First-principles data

Ge3SiC4 (space group P-6m2, no. 187), uniaxial strain ε = +1% along [11-20] by GW (G₀W₀@r2SCAN) -> calculated minimum direct band gap 2.127 eV